Computed values

Task: estimate the r²SCAN result for La2US5 (Pnma).
Answer: volume of the conventional unit cell 756.5 Å³ and number of formula units Z 4

Task: estimate the r2SCAN+rVV10 result for Pd12Ag6Hg14Cd15S10 (P-4m2).
Answer: volume of the conventional unit cell (Z = 1) 1161 Å³

Task: estimate the r2SCAN+D4+SOC result for Zn2BiBr (R3m).
Answer: volume of the conventional unit cell (hexagonal axes) 363.6 Å³ and number of formula units Z 3

Q: What does r²SCAN give for SrCu6Ge2 (P4/mmm)?
A: The volume of the conventional unit cell (Z = 1) is 138.6 Å³.